hexagonal GaAu$_{2}$Y (P6$_{3}$/mmc, #194)
functional: r2SCAN meta-GGA
density of states at the Fermi level with spin-orbit coupling: 0.47 per eV per atom

rhombohedral InZn$_{2}$Au$_{4}$ (R$\bar{3}$m, #166)
functional: r2SCAN meta-GGA
density of states at the Fermi level with spin-orbit coupling: 0.26 per eV per atom

monoclinic GaY$_{4}$Te$_{3}$ (P2/c, #13)
functional: r²SCAN+rVV10
density of states at the Fermi level with spin-orbit coupling: 0.30 per eV per atom

Cu2TaS4 (P-42m)
functional: r²SCAN+rVV10
density of states at the Fermi level with spin-orbit coupling: 0.44 per eV per atom
cohesive energy E$_{c}$ including the spin-orbit interaction: 4.68 eV per atom